r2SCAN+SOC predicts that MgHgSe2 [R3m] (remark: The undoped crystal's own electrons and holes change the coefficient by 10 μV/K or more up to 10¹⁸ per cm³ at 600 K and up to 10¹⁹ at 900 K, and the second set's often at heavier doping and lower temperature too. Those values, of which some even have their sign reversed, hang on the gap, and on giving electrons and holes the same relaxation time. r2SCAN usually makes a gap too narrow. HSE06 gives these bands a gap of 1.00 eV) has an intrinsic Seebeck coefficient at 300 K with DOS scattering of -974 μV/K, an intrinsic Seebeck coefficient at 600 K with DOS scattering of -476 μV/K and an intrinsic Seebeck coefficient at 900 K with DOS scattering of -307 μV/K. HSE06+SOC gives CdGa4Sb4Se [R3m, #160] an intrinsic Seebeck coefficient at 300 K with DOS scattering of -974 μV/K, an intrinsic Seebeck coefficient at 600 K with DOS scattering of -495 μV/K and an intrinsic Seebeck coefficient at 900 K with DOS scattering of -331 μV/K. HSE06+SOC predicts that Rb2Au3Tl [Pmma] has an intrinsic Seebeck coefficient at 300 K with DOS scattering of 0 μV/K, an intrinsic Seebeck coefficient at 600 K with DOS scattering of -3 μV/K and an intrinsic Seebeck coefficient at 900 K with DOS scattering of -6 μV/K. HSE06+SOC predicts that Ba3Mg2Sb4 [C2/m, #12] has an intrinsic Seebeck coefficient at 600 K with DOS scattering of -15 μV/K and an intrinsic Seebeck coefficient at 900 K with DOS scattering of -32 μV/K. HSE06+SOC gives CaLaBiTe [R3m, #160] an intrinsic Seebeck coefficient at 300 K with DOS scattering of 93 μV/K, an intrinsic Seebeck coefficient at 600 K with DOS scattering of 24 μV/K and an intrinsic Seebeck coefficient at 900 K with DOS scattering of -6 μV/K. r2SCAN+SOC gives CdP2 [I4_122, #98] (remark: The undoped crystal's own electrons and holes change the coefficient by 10 μV/K or more up to 10¹⁸ per cm³ at 900 K, and the second set's often at heavier doping and lower temperature too. Those values hang on the gap, and on giving electrons and holes the same relaxation time. r2SCAN usually makes a gap too narrow. HSE06 gives these bands a gap of 1.36 eV) an intrinsic Seebeck coefficient at 600 K with DOS scattering of -593 μV/K and an intrinsic Seebeck coefficient at 900 K with DOS scattering of -421 μV/K. r2SCAN+SOC gives Cu2BeGeTe4 [I-4, #82] (remark: The undoped crystal's own electrons and holes change the coefficient by 10 μV/K or more up to 10¹⁹ per cm³ at 300 K, up to 10²⁰ at 600 K and up to 10²⁰ at 900 K, and the second set's often at heavier doping and lower temperature too. Those values, of which some even have their sign reversed, hang on the gap, and on giving electrons and holes the same relaxation time. r2SCAN usually makes a gap too narrow. HSE06 gives these bands a gap of 0.52 eV) an intrinsic Seebeck coefficient at 300 K with DOS scattering of -89 μV/K, an intrinsic Seebeck coefficient at 600 K with DOS scattering of -56 μV/K and an intrinsic Seebeck coefficient at 900 K with DOS scattering of -30 μV/K. r2SCAN+SOC predicts that RbBiS2 [R-3m] (remark: The undoped crystal's own electrons and holes change the coefficient by 10 μV/K or more up to 10¹⁸ per cm³ at 900 K, and the second set's often at heavier doping and lower temperature too. Those values hang on the gap, and on giving electrons and holes the same relaxation time. r2SCAN usually makes a gap too narrow. HSE06 gives these bands a gap of 1.49 eV) has an intrinsic Seebeck coefficient at 900 K with DOS scattering of -615 μV/K. r2SCAN+SOC gives ordered Hg0.5Zn0.5Se [Pmn2_1, #31] (remark: The undoped crystal's own electrons and holes change the coefficient by 10 μV/K or more up to 10¹⁸ per cm³ at 600 K and up to 10¹⁹ at 900 K, and the second set's often at heavier doping and lower temperature too. Those values, of which some even have their sign reversed, hang on the gap, and on giving electrons and holes the same relaxation time. r2SCAN usually makes a gap too narrow. HSE06 gives these bands a gap of 0.81 eV) an intrinsic Seebeck coefficient at 300 K with DOS scattering of -525 μV/K, an intrinsic Seebeck coefficient at 600 K with DOS scattering of -255 μV/K and an intrinsic Seebeck coefficient at 900 K with DOS scattering of -169 μV/K. r2SCAN+SOC gives Cu2ScInO4 [P-3m1, #164] (remark: The undoped crystal's own electrons and holes change the coefficient by 10 μV/K or more up to 10¹⁹ per cm³ at 900 K, and the second set's often at heavier doping and lower temperature too. Those values hang on the gap, and on giving electrons and holes the same relaxation time. r2SCAN usually makes a gap too narrow. HSE06 gives these bands a gap of 2.10 eV) an intrinsic Seebeck coefficient at 600 K with DOS scattering of -830 μV/K and an intrinsic Seebeck coefficient at 900 K with DOS scattering of -552 μV/K. r2SCAN+SOC gives PtIn8O8 [Fm-3m] (remark: The undoped crystal's own electrons and holes change the coefficient by 10 μV/K or more up to 10¹⁸ per cm³ at 900 K, and the second set's often at heavier doping and lower temperature too. Those values hang on the gap, and on giving electrons and holes the same relaxation time. r2SCAN usually makes a gap too narrow. HSE06 gives these bands a gap of 1.66 eV) an intrinsic Seebeck coefficient at 900 K with DOS scattering of -496 μV/K. HSE06+SOC gives Ca3AsN [Pm-3m, #221] an intrinsic Seebeck coefficient at 900 K with DOS scattering of 0 μV/K. HSE06+SOC predicts that MgHgS2 [R3m] has an intrinsic Seebeck coefficient at 900 K with DOS scattering of -917 μV/K. r2SCAN+SOC predicts that GaAs [P4_2/mnm, #136] (remark: The undoped crystal's own electrons and holes change the coefficient by 10 μV/K or more up to 10¹⁸ per cm³ at 900 K, and the second set's often at heavier doping and lower temperature too. Those values hang on the gap, and on giving electrons and holes the same relaxation time. r2SCAN usually makes a gap too narrow. HSE06 gives these bands a gap of 1.24 eV) has an intrinsic Seebeck coefficient at 600 K with DOS scattering of -598 μV/K and an intrinsic Seebeck coefficient at 900 K with DOS scattering of -438 μV/K. r2SCAN+SOC gives ordered Mg0.2Cd0.8Se [R3m, #160] an intrinsic Seebeck coefficient at 900 K with DOS scattering of -680 μV/K. r2SCAN+SOC predicts that Ag2Te4O11 [P-1] (remark: The holes are so heavy that they may hop rather than move in bands, which the calculation assumes) has an intrinsic Seebeck coefficient at 900 K with DOS scattering of -996 μV/K. HSE06+SOC predicts that B2 BaTe has an intrinsic Seebeck coefficient at 900 K with DOS scattering of -207 μV/K. r2SCAN+SOC predicts that Cu3PS4 [I-42m, #121] (remark: The undoped crystal's own electrons and holes change the coefficient by 10 μV/K or more up to 10¹⁸ per cm³ at 900 K, and the second set's often at heavier doping and lower temperature too. Those values hang on the gap, and on giving electrons and holes the same relaxation time. r2SCAN usually makes a gap too narrow. HSE06 gives these bands a gap of 2.11 eV) has an intrinsic Seebeck coefficient at 600 K with DOS scattering of -764 μV/K and an intrinsic Seebeck coefficient at 900 K with DOS scattering of -546 μV/K. HSE06+SOC predicts that Mg6Bi2AsN [Fm-3m, #225] has an intrinsic Seebeck coefficient at 300 K with DOS scattering of -618 μV/K, an intrinsic Seebeck coefficient at 600 K with DOS scattering of -290 μV/K and an intrinsic Seebeck coefficient at 900 K with DOS scattering of -189 μV/K. r2SCAN+SOC gives RhSbP [P2_1/c, #14] (remark: The undoped crystal's own electrons and holes change the coefficient by 10 μV/K or more up to 10¹⁸ per cm³ at 600 K and up to 10¹⁹ at 900 K, and the second set's often at heavier doping and lower temperature too. Those values hang on the gap, and on giving electrons and holes the same relaxation time. r2SCAN usually makes a gap too narrow. HSE06 gives these bands a gap of 0.71 eV) an intrinsic Seebeck coefficient at 300 K with DOS scattering of 670 μV/K, an intrinsic Seebeck coefficient at 600 K with DOS scattering of 338 μV/K and an intrinsic Seebeck coefficient at 900 K with DOS scattering of 228 μV/K. HSE06+SOC predicts that LiYCu2P2 [P-3m1, #164] has an intrinsic Seebeck coefficient at 300 K with DOS scattering of -6 μV/K, an intrinsic Seebeck coefficient at 600 K with DOS scattering of -9 μV/K and an intrinsic Seebeck coefficient at 900 K with DOS scattering of -11 μV/K. HSE06+SOC predicts that AgBiIn4S8 [R3m, #160] has an intrinsic Seebeck coefficient at 600 K with DOS scattering of -512 μV/K and an intrinsic Seebeck coefficient at 900 K with DOS scattering of -338 μV/K. r2SCAN+SOC gives Bi3InSe6 [R3m, #160] (remark: The undoped crystal's own electrons and holes change the coefficient by 10 μV/K or more up to 10¹⁸ per cm³ at 300 K, up to 10¹⁹ at 600 K and up to 10²⁰ at 900 K, and the second set's often at heavier doping and lower temperature too. Those values, of which some even have their sign reversed, hang on the gap, and on giving electrons and holes the same relaxation time. r2SCAN usually makes a gap too narrow. HSE06 gives these bands a gap of 0.29 eV) an intrinsic Seebeck coefficient at 300 K with DOS scattering of -242 μV/K, an intrinsic Seebeck coefficient at 600 K with DOS scattering of -181 μV/K and an intrinsic Seebeck coefficient at 900 K with DOS scattering of -155 μV/K. HSE06+SOC gives As [Cmce, #64] an intrinsic Seebeck coefficient at 300 K with DOS scattering of -259 μV/K, an intrinsic Seebeck coefficient at 600 K with DOS scattering of -153 μV/K and an intrinsic Seebeck coefficient at 900 K with DOS scattering of -98 μV/K. HSE06+SOC predicts that Ba2ZnN2 [I4/mmm, #139] has an intrinsic Seebeck coefficient at 600 K with DOS scattering of -402 μV/K and an intrinsic Seebeck coefficient at 900 K with DOS scattering of -480 μV/K. r2SCAN+SOC predicts that Ba2Ag2TeSF2 [P4mm, #99] has an intrinsic Seebeck coefficient at 900 K with DOS scattering of -825 μV/K. r2SCAN+SOC predicts that Ag2AuAlF6 [C2/m, #12] has an intrinsic Seebeck coefficient at 900 K with DOS scattering of -991 μV/K. r2SCAN+SOC gives Ca2HfZrN4 [P2/m] (remark: The undoped crystal's own electrons and holes change the coefficient by 10 μV/K or more up to 10¹⁸ per cm³ at 900 K, and the second set's often at heavier doping and lower temperature too. Those values hang on the gap, and on giving electrons and holes the same relaxation time. r2SCAN usually makes a gap too narrow. HSE06 gives these bands a gap of 1.37 eV) an intrinsic Seebeck coefficient at 600 K with DOS scattering of -201 μV/K and an intrinsic Seebeck coefficient at 900 K with DOS scattering of -210 μV/K. r2SCAN+SOC predicts that PbSb2Te4 [R-3m, #166] (remark: The undoped crystal's own electrons and holes change the coefficient by 10 μV/K or more up to 10¹⁸ per cm³ at 300 K, up to 10¹⁹ at 600 K and up to 10²⁰ at 900 K, and the second set's often at heavier doping and lower temperature too. Those values hang on the gap, and on giving electrons and holes the same relaxation time. r2SCAN usually makes a gap too narrow. HSE06 gives these bands a gap of 0.12 eV) has an intrinsic Seebeck coefficient at 300 K with DOS scattering of -9 μV/K, an intrinsic Seebeck coefficient at 600 K with DOS scattering of -19 μV/K and an intrinsic Seebeck coefficient at 900 K with DOS scattering of -22 μV/K. r2SCAN+SOC predicts that Ta2CrB2 [P4/mbm] (remark: The undoped crystal's own electrons and holes change the coefficient by 10 μV/K or more up to 10²¹ per cm³ at 300 K, up to 10²¹ at 600 K and up to 10²¹ at 900 K, and the second set's often at heavier doping and lower temperature too. Those values hang on the overlap, and on giving electrons and holes the same relaxation time. r2SCAN can close a real gap) has an intrinsic Seebeck coefficient at 300 K with DOS scattering of -30 μV/K, an intrinsic Seebeck coefficient at 600 K with DOS scattering of -46 μV/K and an intrinsic Seebeck coefficient at 900 K with DOS scattering of -41 μV/K. r2SCAN+SOC gives CaAg2GeSe4 [I222] (remark: The undoped crystal's own electrons and holes change the coefficient by 10 μV/K or more up to 10¹⁸ per cm³ at 300 K, up to 10¹⁹ at 600 K and up to 10¹⁹ at 900 K, and the second set's often at heavier doping and lower temperature too. Those values hang on the gap, and on giving electrons and holes the same relaxation time. r2SCAN usually makes a gap too narrow. HSE06 gives these bands a gap of 0.63 eV) an intrinsic Seebeck coefficient at 300 K with DOS scattering of 84 μV/K, an intrinsic Seebeck coefficient at 600 K with DOS scattering of 72 μV/K and an intrinsic Seebeck coefficient at 900 K with DOS scattering of 73 μV/K. r2SCAN+SOC predicts that ordered Ge0.4375Si0.5625 [Pm, #6] (remark: The undoped crystal's own electrons and holes change the coefficient by 10 μV/K or more up to 10¹⁸ per cm³ at 600 K and up to 10¹⁹ at 900 K, and the second set's often at heavier doping and lower temperature too. Those values hang on the gap, and on giving electrons and holes the same relaxation time. r2SCAN usually makes a gap too narrow. HSE06 gives these bands a gap of 0.95 eV) has an intrinsic Seebeck coefficient at 300 K with DOS scattering of 396 μV/K, an intrinsic Seebeck coefficient at 600 K with DOS scattering of 155 μV/K and an intrinsic Seebeck coefficient at 900 K with DOS scattering of 110 μV/K.